Formula	Space group	Functional	Result
C₂H₈NO₆P	P2₁/c	r2SCAN+rVV10	effective mass of holes at 3° to the c-axis 6.4 m₀; b-axis hole mass mh,b 19 m₀; hole effective mass at 3° from the a* axis 38 m₀
Cs2KLiSe2	Ibam	DFT-HSE06	theoretical direct gap Eg^dir 3.27 eV; theoretical SOC-corrected band gap 3.06 eV